Computed values

Within r²SCAN, RhIr3 (space group Cmmm) is found to have an ωp of 9.70 eV, a root mean square (RMS) electron velocity on the Fermi surface of 7.16 ×10⁵ m/s, a ρ0λ product of 3.93 ×10⁻¹⁶ Ω m², an ωp,min of 9.54 eV, a largest principal plasma frequency of 9.95 eV and a figure of merit ρλ along the optimal transport axis of 3.71 ×10⁻¹⁶ Ω m².
NaMn(SO₄)₂ (space group C2/m) was studied in r²SCAN+U, where its computed minimum direct band gap equals 1.38 eV.
Nb₃AuC₂ (space group P6₃/mmc) was studied in r²SCAN, where its ε″ (interband, 3 eV) equals 14 and its ε″ (interband, 5 eV) equals 11.
the interface of KTaO₃ with AgSb₀.₇₅Ta₀.₂₅O₃, strained to KTaO₃ (001) was studied in a dielectric-dependent hybrid+SOC (remark: this method failed a lab check: barrier for electrons), where its electron barrier from KTaO3 into AgSb0.75Ta0.25O3 equals -1.141 eV.
C4H8N2O2Se (space group P-1) (+1.5% uniaxial strain along [010]) was studied in LDA (remark: doubtful), where its harmonic mean of the directional hole effective masses equals 3.801 m_e.
WMo₂B₂ (space group Cmmm) was studied in r²SCAN, where its ρ equals 11.56 g cm⁻³, its formation energy ΔEcp relative to the most competing phases equals 52 meV per atom, its energy of cohesion equals 6.69 eV atom⁻¹ and its electronic density of states at the Fermi level N(EF) equals 0.45 per eV per atom.
Within r²SCAN+SOC, ThGeSe (space group I4/mmm) (remark: The undoped crystal's own electrons and holes change the coefficient by 10 μV/K or more up to 10²¹ per cm³ at 300 K, up to 10²¹ at 600 K and up to 10²¹ at 900 K, and the second set's often at heavier doping and lower temperature too. Those values hang on the overlap, and on giving electrons and holes the same relaxation time. r2SCAN can close a real gap) is found to have an intrinsic conductivity normalised by the relaxation time τ at 300 K of 210 ×10¹⁸ per Ω m s, an intrinsic conductivity normalised by the relaxation time τ at 600 K of 220 ×10¹⁸ per Ω m s and an intrinsic conductivity normalised by the relaxation time τ at 900 K of 250 ×10¹⁸ per Ω m s.
Within r²SCAN, CuInZrSe₂S (space group Cmcm) is found to have a shear elastic modulus of 28.0 GPa, a tensile modulus of 68.3 GPa, a lateral contraction ratio ν of 0.22, a ρ of 5.69 g cm⁻³, a bulk modulus of elasticity of 38.7 GPa and a universal anisotropy factor AU of 0.96.
AgSbSe (space group Pnma) was studied in PET-OMat-S (machine-learned potential), where its cell volume per atom equals 30 Å³ per atom.
Within HSE, (NH4)2HPO3·H2O (space group P21/c) is found to have a computed minimum direct band gap of 7.29 eV and a computed electronic band gap Eg with SOC included of 7.27 eV.
RbNaRhCl₆ (space group P312) was studied in r²SCAN+rVV10, where its ΔE_hull equals 99 meV per atom, its energy of cohesion equals 3.10 eV atom⁻¹ and its ρ equals 2.64 g cm⁻³.
Within r²SCAN, TaVSb4 (space group Cm) is found to have a Ta 5d projected DOS at the Fermi level (states/eV per Ta atom) of 0.26, a V 3d projected DOS at the Fermi level (states/eV per V atom) of 0.41, a Sb 5s projected DOS at the Fermi level (states/eV per Sb atom) of 0.007 and a Sb 5p projected DOS at the Fermi level (states/eV per Sb atom) of 0.051.
Within r²SCAN, NbPSe (space group Immm) is found to have an ε″ (interband, 3 eV) of 20 and an ε″ (interband, 5 eV) of 15.
Mg₂Sb₄SiBr₈ (space group P3m1) was studied in r²SCAN+rVV10, where its enthalpy of formation equals -0.9 eV atom⁻¹.
Within EAM (force field), CoAl₅ (space group P4/mmm) is found to have a cell volume per atom of 16 Å³ per atom.
Within r²SCAN, Rh₃IrIn₄ (space group P4/mmm) is found to have a Rh–In nearest-neighbor distance of 2.77 angstrom and an Ir–In nearest-neighbor distance of 2.80 angstrom.
Within r²SCAN, La₃ZrN₄ (space group Cmmm) is found to have a zirconium electric field gradient (Vzz) of -7.83 ×10²¹ V/m², a (Vxx − Vyy)/Vzz at the Zr site of 0.36, an abs(CQ) for Zr of 33.3 MHz and a highest Zr NQR frequency of 9.76 MHz.
Within rVV10, V₂MoTe₆ (space group C2/m) is found to have a cell volume per atom of 26 Å³ per atom.
Ba₃Al₂F₁₂ (space group Pnnm) was studied in r²SCAN, where its bulk modulus K equals 66 GPa.
Within r²SCAN, Ca₂Pt₄Si₃As (space group P4̄m2) is found to have a Ca 3d projected DOS at the Fermi level (states/eV per Ca atom) of 0.33, a Pt 5d projected DOS at the Fermi level (states/eV per Pt atom) of 0.30, a Si 3p projected DOS at the Fermi level (states/eV per Si atom) of 0.47, an As 4s projected DOS at the Fermi level (states/eV per As atom) of 0.061 and an As 4p projected DOS at the Fermi level (states/eV per As atom) of 0.21.
RhBO₃ (space group R3̄c) (temperature: 300, grain: 20) was studied in r²SCAN, where its κL along c at 300 K (r2SCAN-BTE) equals 58.33 W/m·K.
Within r²SCANh, cubic antiperovskite Na₃SeH is found to have a cell volume per atom of 18 Å³ per atom.
Ag₅Al (space group P2/m) was studied in r²SCAN, where its worst-axis ρ0λ equals 11.6 ×10⁻¹⁶ Ω m².
Within r²SCAN, GdCu₄Al₈ (space group I4/mmm) is found to have a d(log moment)/d(log volume) of 0.02 and a bulk modulus of elasticity of 113 GPa.
P at the O position (1-fold site) in orthorhombic divanadium pentoxide (space group Pmmn) (1/20 substitution) was studied in r²SCAN+rVV10, where its net spin magnetisation per cell equals 5 μ_B and its largest atomic spin magnetic moment equals 1.219 μ_B.
Within GGA-PBEsol, La2Ru2PbSi (space group P4mm) is found to have a cell volume per atom of 23 Å³ per atom.
La₄AuAl₃ (space group P4/mmm) was studied in r²SCAN, where its bulk modulus K equals 54 GPa.
Rb₂TeBrCl₅ (space group Cm) was studied in r²SCAN+D3(BJ)-ATM (remark: doubtful: it includes the strain energy of another functional's geometry), where its enthalpy of mixing ΔH_mix from the I4/m end members Rb₂TeBr₆ and Rb₂TeCl₆ equals 3.559 meV per atom.
Within r²SCAN+rVV10, C₁₂H₁₀F₃N₃O (space group P1̄) is found to have a shear elastic modulus of 5.2 GPa, a tensile modulus of 13.6 GPa, a lateral contraction ratio ν of 0.31, a ρ of 1.58 g cm⁻³, a bulk modulus of elasticity of 11.8 GPa and a universal anisotropy factor AU of 1.1.
LaMg₂ (110) deposited on Dy₂O₃ (110) was studied in r²SCAN+rVV10, where its shortest nearest-neighbor distance across the interface equals 2.01 angstrom and its potential step due to the interface dipole equals 1.81 eV.
Mn₇(PO₄)₆ (space group P1̄) was studied in r²SCAN, where its shear elastic modulus equals 29 GPa and its tensile modulus equals 76 GPa.
KVAsI₆ (space group P312) was studied in r²SCAN+U+rVV10, where its enthalpy of formation equals -0.7 eV atom⁻¹.